{"formula": "KYbP2O7", "sg": "P21/c", "xc": "r²SCAN", "field gradient Vzz (K) [×10²¹ V/m²]": -1.36, "field gradient's asymmetry (K)": 0.75, "quadrupole coupling size (K) [MHz]": 1.98, "highest NQR line (K) [MHz]": 1.08}
{"formula": "IrMn₂Ni", "sg": "I4̄m2", "xc": "r²SCAN", "field gradient Vzz (Ni) [×10²¹ V/m²]": -3.08, "field gradient's asymmetry (Ni)": 0.49, "quadrupole coupling size (Ni) [MHz]": 12.1, "highest NQR line (Ni) [MHz]": 6.28}
{"formula": "CuGaLaRhSn", "sg": "P4/nmm", "xc": "r²SCAN", "field gradient Vzz (La) [×10²¹ V/m²]": 0.60, "field gradient's asymmetry (La)": 0.00, "quadrupole coupling size (La) [MHz]": 2.99, "highest NQR line (La) [MHz]": 0.640, "field gradient Vzz (Rh) [×10²¹ V/m²]": -3.40, "field gradient's asymmetry (Rh)": 0.00}
{"formula": "Al₇Ge₄La₂Ni", "sg": "P4̄2₁m", "xc": "r²SCAN", "field gradient Vzz (La) [×10²¹ V/m²]": 3.07, "field gradient's asymmetry (La)": 0.90, "quadrupole coupling size (La) [MHz]": 15.3, "highest NQR line (La) [MHz]": 2.99, "field gradient Vzz (Ni) [×10²¹ V/m²]": 1.05, "field gradient's asymmetry (Ni)": 0.00}
{"formula": "Ga₅Ir₄Pd", "sg": "P4/mmm", "xc": "r²SCAN", "field gradient Vzz (Pd) [×10²¹ V/m²]": 2.84, "field gradient's asymmetry (Pd)": 0.00, "quadrupole coupling size (Pd) [MHz]": 45.4, "highest NQR line (Pd) [MHz]": 13.6}
{"formula": "1T-silicon ditelluride", "xc": "r²SCAN+rVV10", "field gradient Vzz (Si) [×10²¹ V/m²]": 0.26, "field gradient's asymmetry (Si)": 0.00, "field gradient Vzz (Te) [×10²¹ V/m²]": -11.8, "field gradient's asymmetry (Te)": 0.00}
{"formula": "Au₃Ca₂MgZn₄", "sg": "P4̄m2", "xc": "r²SCAN", "field gradient Vzz (Ca) [×10²¹ V/m²]": 2.12, "field gradient's asymmetry (Ca)": 0.34, "quadrupole coupling size (Ca) [MHz]": 2.09, "highest NQR line (Ca) [MHz]": 0.443}
{"formula": "K₂NpSbSe₄", "sg": "P2/m", "xc": "r²SCAN+rVV10", "field gradient Vzz (Sb) [×10²¹ V/m²]": -3.16, "field gradient's asymmetry (Sb)": 0.79, "quadrupole coupling size (Sb) [MHz]": 41.4, "highest NQR line (Sb) [MHz]": 11.3}
{"formula": "NbMo2", "sg": "I4/mmm", "xc": "r²SCAN", "field gradient Vzz (Nb) [×10²¹ V/m²]": 0.46, "field gradient's asymmetry (Nb)": 0.00, "quadrupole coupling size (Nb) [MHz]": 3.53, "highest NQR line (Nb) [MHz]": 0.589, "field gradient Vzz (Mo) [×10²¹ V/m²]": -0.03}
{"formula": "YIr3Zn2", "sg": "P6/mmm", "xc": "r²SCAN", "field gradient Vzz (Y) [×10²¹ V/m²]": 0.48, "field gradient's asymmetry (Y)": 0.00, "field gradient Vzz (Zn) [×10²¹ V/m²]": -8.61, "field gradient's asymmetry (Zn)": 0.00, "quadrupole coupling size (Zn) [MHz]": 25.4, "highest NQR line (Zn) [MHz]": 7.62}
{"formula": "FeRhTa₄", "sg": "P4/mcc", "xc": "r²SCAN", "field gradient Vzz (Ta) [×10²¹ V/m²]": 11.4, "field gradient's asymmetry (Ta)": 0.39, "quadrupole coupling size (Ta) [MHz]": 876, "highest NQR line (Ta) [MHz]": 185, "field gradient Vzz (Fe) [×10²¹ V/m²]": 0.56, "field gradient's asymmetry (Fe)": 0.00}
{"formula": "Pd₇Sb₂Te₂Zn", "sg": "I4/mmm", "xc": "r²SCAN", "field gradient Vzz (Zn) [×10²¹ V/m²]": 0.21, "field gradient's asymmetry (Zn)": 0.00, "quadrupole coupling size (Zn) [MHz]": 0.632, "highest NQR line (Zn) [MHz]": 0.189, "field gradient Vzz (Sb) [×10²¹ V/m²]": -19.2, "field gradient's asymmetry (Sb)": 0.00}
{"formula": "HfMg₄N₈Nb₃", "sg": "R3̄m", "xc": "r²SCAN", "field gradient Vzz (Hf) [×10²¹ V/m²]": -2.86, "field gradient's asymmetry (Hf)": 0.00, "quadrupole coupling size (Hf) [MHz]": 233, "highest NQR line (Hf) [MHz]": 50.0, "field gradient Vzz (Nb) [×10²¹ V/m²]": -2.87, "field gradient's asymmetry (Nb)": 0.57}
{"formula": "Ca₃Ge₄Ni₄", "sg": "I4̄3m", "xc": "r²SCAN", "field gradient Vzz (Ca) [×10²¹ V/m²]": -5.47, "field gradient's asymmetry (Ca)": 0.00, "quadrupole coupling size (Ca) [MHz]": 5.39, "highest NQR line (Ca) [MHz]": 1.16, "field gradient Vzz (Ni) [×10²¹ V/m²]": -0.40, "field gradient's asymmetry (Ni)": 0.00}
{"formula": "MgSb₂Sr", "sg": "Pnma", "xc": "r²SCAN+rVV10", "field gradient Vzz (Sr) [×10²¹ V/m²]": -0.72, "field gradient's asymmetry (Sr)": 0.79, "quadrupole coupling size (Sr) [MHz]": 5.30, "highest NQR line (Sr) [MHz]": 0.836, "field gradient Vzz (Mg) [×10²¹ V/m²]": -0.06}
{"formula": "AlAuCaMg", "sg": "Amm2", "xc": "r²SCAN", "field gradient Vzz (Mg) [×10²¹ V/m²]": -1.14, "field gradient's asymmetry (Mg)": 0.89, "quadrupole coupling size (Mg) [MHz]": 5.49, "highest NQR line (Mg) [MHz]": 1.48, "field gradient Vzz (Al) [×10²¹ V/m²]": 1.30, "field gradient's asymmetry (Al)": 0.63}